Formula	Space group	Case	Functional	Remark	Result
Fm-3m Ir(100) on P4/nmm WO3(001)	-	-	r2SCAN+rVV10 with HSE06 band edges	this method failed a lab check: a barrier's change between two metals on one substrate	φBn -0.545 eV; φBp 2.21 eV
La4In	I4/m	-	r²SCAN	-	absolute value of eQV_zz/h at the indium nucleus 7.62 MHz; highest nuclear quadrupole resonance frequency of indium 1.27 MHz
ZrSiO4	-	Cu migration by the interstitial mechanism, zircon-type, charge +2, unpaired electrons: 1	r²SCAN	this method missed its lab check	migration energy Em parallel to [0 0 1] 0.31 eV
Ca2MnPt7P3 (calcium manganese platinum phosphide)	I-4m2, tetragonal	-	r²SCAN	-	zz component of the Ca electric-field-gradient tensor in its principal axis system 0.39 ×10²¹ V/m²; quadrupole asymmetry parameter for calcium 0.67; absolute value of eQV_zz/h at the calcium nucleus 0.383 MHz; highest nuclear quadrupole resonance frequency of calcium 0.078 MHz; zz component of the Mn electric-field-gradient tensor in its principal axis system 0.25 ×10²¹ V/m²; quadrupole asymmetry parameter for manganese 0.00
InGeTe2	R-3m	(11-20) surface, 4.3 Å film	GGA-PBEsol	-	density of states within about 0.2 eV of the Fermi energy 0.315 states/eV per atom
Ca4MgSi2N6	Fddd	-	r²SCAN	-	ratio of bulk modulus to shear modulus 1.96; compressional wave velocity 7.63 km s⁻¹; S-wave velocity VS 4.21 km s⁻¹; mean sound velocity vm 4.69 km s⁻¹; Debye temperature θD 587 K; minimum lattice contribution to the thermal conductivity 1.6 W/m-K
Cu2FeO5B	P2_1/c, monoclinic	-	Boltzmann equation in r2SCAN+U	-	off-diagonal share of the phonon thermal conductivity at 300 K in an r2SCAN+U BTE calculation 11.34 %; average frequency-normalised phonon broadening at 300 K from r2SCAN+U Boltzmann transport calculations 1.67 %
CdMg3Se3Te	R3m	-	SevenNet-l3i5 (machine-learned potential)	-	atomic volume 29 Å^3/atom
Y3O2F5	Pnma, orthorhombic	-	r²SCAN	-	shear modulus 52.0 GPa; Young's modulus E 135 GPa; negative ratio of transverse to axial strain 0.29; density 5.04 g/cm^3; bulk modulus 109 GPa; universal elastic anisotropy (AU) 0.38
TaNb3Se6 (tantalum niobium selenide)	P6_322, hexagonal	-	r²SCAN	-	zz component of the Ta electric-field-gradient tensor in its principal axis system -2.97 ×10²¹ V/m²; quadrupole asymmetry parameter for tantalum 0.00; absolute value of eQV_zz/h at the tantalum nucleus 227 MHz; highest nuclear quadrupole resonance frequency of tantalum 48.7 MHz; zz component of the Se electric-field-gradient tensor in its principal axis system 4.04 ×10²¹ V/m²; quadrupole asymmetry parameter for selenium 0.15
NiMn2O4	Cm	-	r2SCAN+U	-	calculated smallest valence-to-conduction band separation at the same k-point 0.58 eV
intermetallic SrPdGa3	Cmcm, orthorhombic	(101) face, Ga-terminated, with SrPdGa beneath	r²SCAN	-	Ga surface-atom displacement along the outward normal, referenced to the slab center -0.05 Å
ZnHfN2	I-42d	-	GGA-PBEsol	doubtful	hole effective mass (harmonic mean over directions) 1.370 m0
Lu2RuB6 (lutetium ruthenium boride)	Pbam, orthorhombic	-	r²SCAN	-	density 9.38 g/cm^3; energy above the convex hull of competing phases -75 meV atom⁻¹; crystal binding energy relative to isolated atoms 6.58 eV/atom; electronic density of states at the Fermi level N(EF) 0.09 per eV per atom
Lu2WO6 (lutetium tungsten oxide)	P2/c, monoclinic	hydrogen interstitial defect (H_i)	r2SCAN with HSE06 band edges	-	donor level (0/1+) above Ev 3.65 eV; donor level (0/1+) below Ec 1.07 eV
intermetallic NiCu2Al6	Immm, orthorhombic	-	r²SCAN	-	luminous transmittance of a 10 nm thick film 59 %; bandwidth of hyperbolic dispersion 0.00 eV; mean imaginary part of the interband dielectric function from 800 to 2500 nm 12
intermetallic PrMgSn	Pnma, orthorhombic	-	r²SCAN	-	5d-projected electron count per Pr site in the occupied bands 2.4; DOS-weighted average of E − EF over occupied Pr 5d states -1.78 eV; 5s-projected electron count per Sn site in the occupied bands 1.5; DOS-weighted average of E − EF over occupied Sn 5s states -7.73 eV; 5p-projected electron count per Sn site in the occupied bands 3.6; DOS-weighted average of E − EF over occupied Sn 5p states -2.30 eV
intermetallic Nb2V2PdIn	Cmmm, orthorhombic	1/1 superlattice	PET-OMAD-S (machine-learned potential)	-	B0 158 GPa
TlV3O8 (thallium vanadium oxide)	P2_1/m, monoclinic	-	r²SCAN	-	electron mass parallel to the b-axis 1.8 m0; a-axis electron effective mass 2.3 m0; me* (⊥ ab) 41 m0
rhombohedral Ti8C5(0001) on trigonal MgO2H2(0001)	-	-	r2SCAN+rVV10	-	shortest nearest-neighbor distance across the interface 1.82 Å; interfacial dipole shift 4.49 eV
intermetallic Sr2MgPd3Ga4	P-4m2, tetragonal	-	r²SCAN	-	unscreened free-electron (Drude) plasma energy 5.00 eV; smallest eigenvalue of the unscreened plasma frequency tensor 4.01 eV; lowest plasmon frequency 12.26 eV; plasmonic FOM (−Re ε/Im ε) at 633 nm 1.3; solar-weighted absorptance of an optically thick sample 28 %; luminous transmittance of a 10 nm thick film 40 %
intermetallic Sc2NiIr3	R-3m, rhombohedral	-	r²SCAN	-	Fermi-level DOS including spin-orbit effects 0.71 per eV per atom; E_coh with spin-orbit coupling 6.09 eV/atom
cubic ScPd3(111) on TiSi2(010) (Fddd)	-	-	r2SCAN+rVV10	-	W_sep 3.47 J m⁻²; shortest nearest-neighbor distance across the interface 2.31 Å; Φ(ScPd3) − Φ(TiSi2) 0.154 eV
Zr3PtB3 (zirconium platinum boride)	Cmcm, orthorhombic	-	r²SCAN	-	calculated band gap Eg 0.0 eV